Calculated properties

According to r²SCAN+U+rVV10, VFeO4 (space group P-1) has a magnetic moment of 0.00 μB/atom.